Simulation summary

compound; space group; method; result
UNi4Zn; F-43m; DFT (r2SCAN); "conventional cell volume 313.2 Å³; number of formula units Z 4; volume per atom 13.05 Å³"
Zr3TiO8; P-43m; DFT (r2SCAN); "unit cell volume 131.2 Å³; number of formula units Z 1"